First-principles data

| Crystal | Symmetry | Functional | Result |
|---|---|---|---|
| GeMgO$_4$Zn$_2$ | Cm, monoclinic | MACE-MPA-0 (machine-learned potential) | unit cell volume 207.3 Å³; number of atoms in the cell 16; volume per atom 12.96 Å³ |
| Ca$_2$N$_2$Ru | I4/mmm, tetragonal | DFT-LDA | unit-cell volume 149.2 Å³; number of atoms in the cell 10 |